First-principles data

## Ti$_5$GaSi$_2$ (I4/mcm)
DFT (r2SCAN) results
largest local spin moment inside an integration sphere: 0.54 μ_B
energy of the lowest competing magnetic order relative to the lowest altermagnetic order: -12 meV per magnetic atom